Formula  Space group  Functional  Result
Hg5Se2Te3  Cm  Stillinger-Weber (force field)  cell volume 627.4 Å³; number of formula units Z 2
triclinic Co2 O8 P2 Sr1  P-1  r2SCAN+U  cell volume 307.8 Å³; number of atoms in the cell 26
tetragonal Pb4 Sn11 Te16 W1  I4/mmm  r2SCAN+rVV10  cell volume 2038 Å³; number of formula units Z 2; volume per atom 31.85 Å³
triclinic Co1 La2 Y3  P-1  r2SCAN  cell volume 369.4 Å³; number of atoms in the cell 12; volume per atom 30.78 Å³
orthorhombic Se3 Zr2  Immm  r2SCAN+D4  cell volume (Z = 2) 229.0 Å³
rutile-type FeF2  -  r2SCANh  cell volume (6 atoms) 72.00 Å³; volume per atom 12.00 Å³
tetragonal Cr1 Hf1 N2 W2  P4mm  PET-OMat-S (machine-learned potential)  cell volume 72.00 Å³; number of atoms in the cell 6
hexagonal Fe1 Ni1  P-6m2  PBEsol  cell volume 21.46 Å³; number of formula units Z 1
antiperovskite Na3OCl  -  PBE  cell volume (Z = 1) 93.38 Å³
monoclinic F6 H2 Na1 O6 P3  C2/c  r2SCAN+rVV10  cell volume 1048 Å³; number of atoms in the cell 72; volume per atom 14.55 Å³
rock-salt HgO  Fm-3m  MS2  cell volume 114.9 Å³; number of atoms in the cell 8; volume per atom 14.36 Å³
antifluorite Na2Se  Fm-3m  PBEsol  cell volume (12 atoms) 311.5 Å³; volume per atom 25.96 Å³
rhombohedral C1 Si7  R3  PET-OMat-S (machine-learned potential)  cell volume (hexagonal axes, 24 atoms) 382.7 Å³
trigonal Hg1 S1 Se1 Zn1  P3m1  LDA  cell volume 92.07 Å³; number of formula units Z 1
monoclinic Co3 Ir1 Ni1  Cm  HSE06  cell volume 124.1 Å³; number of formula units Z 2
MoSeTe  P-6m2  LDA  cell volume 128.4 Å³; number of formula units Z 2